Pb3BeTe3S in No. 160, at the lattice parameters of BeHg3Te3S by DFT (r2SCAN) => average nearest-neighbor distance 2.425 Å, mean Pb-site bond distance (CN = 4) 2.919 Å
Ni2WTi3 in No. 123, at the lattice parameters of Ti3WIr2 by DFT (r2SCAN) => average nearest-neighbor distance 2.673 Å, mean Ni-site bond distance (CN = 14) 2.863 Å
ordered Ge0.25Si0.75 in No. 122, uniaxial strain ∥ [100]: +3%, transverse dimensions constant by hybrid DFT (HSE06) => average nearest-neighbor distance 2.391 Å, shortest Ge–X distance (X in the first shell) 2.427 Å, first-shell Ge bond distance (max.) 2.427 Å
bcc Cr, +1% (001) biaxial strain, out-of-plane dimension fixed by DFT (r2SCAN) => average nearest-neighbor distance 2.459 Å, shortest Cr–X distance (X in the first shell) 2.459 Å, first-shell Cr bond distance (max.) 2.459 Å
SnLu2Cl2 in No. 164, 2D sheet, 2 ML by r2SCAN+D3(BJ) => average nearest-neighbor distance 2.815 Å, z_max − z_min of the atomic positions 15.70 Å, mean interlayer distance 9.242 Å
ordered Rb0.5Na0.5PbBi in No. 156, at the lattice parameters of RbNaPb2Sb2 by hybrid DFT (HSE06) => average nearest-neighbor distance 3.176 Å, mean radius of the first coordination shell around the bismuth site 3.113 Å
AuAgTe in No. 12, (001)-oriented surface, film thickness 5.6 Å by DFT (PBEsol) => average nearest-neighbor distance 2.650 Å, slab thickness between the outermost nuclei 3.956 Å, shortest interatomic distance d_min 2.635 Å
Rb2SeBr4 in I4/mmm, +2% biaxial strain in the (110) plane, other dimensions held by DFT (r2SCAN) => average nearest-neighbor distance 2.896 Å, shortest Se–X distance (X in the first shell) 2.622 Å, first-shell Se bond distance (max.) 2.623 Å
ZnCd2SeTe2 in No. 119, at the lattice parameters of Hg2ZnSeTe2 by DFT (r2SCAN) => average nearest-neighbor distance 2.678 Å, mean Cd-site bond distance (CN = 4) 2.753 Å
ZnRh2Ba in No. 166, (10-10)-oriented surface, film thickness 7.7 Å by DFT (r2SCAN) => average nearest-neighbor distance 2.567 Å, slab thickness between the outermost nuclei 6.585 Å, shortest interatomic distance d_min 2.406 Å
Ni2ZnLu2 in No. 71, uniaxial strain ∥ [100]: -4.5%, transverse dimensions constant by DFT (r2SCAN) => average nearest-neighbor distance 2.543 Å, shortest Lu–X distance (X in the first shell) 2.745 Å, first-shell Lu bond distance (max.) 3.371 Å
GaCaSr2N3 in No. 123, +1.8% shear, axes [110] and [001] by DFT (r2SCAN) => average nearest-neighbor distance 2.161 Å, shortest Sr–X distance (X in the first shell) 2.395 Å, first-shell Sr bond distance (max.) 2.688 Å
Ta3Ge in I-4, on the lattice of Ta3Si by DFT (r2SCAN) => average nearest-neighbor distance 2.600 Å, mean Ge-site bond distance (CN = 9) 2.669 Å
IrPdGe2 in Pmn21, (100) surface, 5.4 Å film by DFT (r2SCAN) => average nearest-neighbor distance 2.436 Å, slab thickness between the outermost nuclei 3.593 Å, shortest interatomic distance d_min 2.400 Å
ordered Mg0.25Hg0.75S0.25Te0.75 in No. 160, at the lattice parameters of MgCd3STe3 by DFT (r2SCAN) => average nearest-neighbor distance 2.713 Å, mean Hg-site bond distance (CN = 4) 2.758 Å
Al2Ni5Co in No. 139, at the lattice parameters of Ni5PtAl2 by DFT (r2SCAN) => average nearest-neighbor distance 2.534 Å, mean Co-site bond distance (CN = 12) 2.549 Å
AuNa3O2 in No. 136, (100)-oriented surface, film thickness 14.5 Å by hybrid DFT (HSE06) => average nearest-neighbor distance 2.130 Å, slab thickness between the outermost nuclei 14.44 Å, shortest interatomic distance d_min 1.965 Å
MoTiS4 in No. 8, 2D sheet, 1 monolayer by r2SCAN+D3(BJ) => average nearest-neighbor distance 2.405 Å, z_max − z_min of the atomic positions 3.149 Å, lattice parameter a 3.242 Å, lattice constant b 11.29 Å
CsSnSb in R3m, on the lattice of RbSnSb by DFT (r2SCAN) => average nearest-neighbor distance 3.197 Å, mean Cs-site bond distance (CN = 14) 4.113 Å
TaVCrC2 in R3m, (11-20) surface, 8.9 Å film by DFT (PBEsol) => average nearest-neighbor distance 1.982 Å, slab thickness between the outermost nuclei 7.595 Å, shortest interatomic distance d_min 1.838 Å
Co3Ga2Zn2 in R-3m, on the lattice of Co3Ga2Al2 by DFT (r2SCAN) => average nearest-neighbor distance 2.410 Å, mean Zn-site bond distance (CN = 7) 2.441 Å
PdPtRhY in No. 47, at the lattice parameters of ScRhPtPd by DFT (r2SCAN) => average nearest-neighbor distance 2.778 Å, mean Y-site bond distance (CN = 12) 2.792 Å
LaSiAl in No. 194, at the lattice parameters of LaGaAl by DFT (PBEsol) => average nearest-neighbor distance 2.779 Å, mean Si-site bond distance (CN = 3) 2.505 Å
Ga3Ba in No. 194, (10-11)-oriented surface, film thickness 14.5 Å by DFT (r2SCAN) => average nearest-neighbor distance 2.863 Å, slab thickness between the outermost nuclei 13.36 Å, shortest interatomic distance d_min 2.633 Å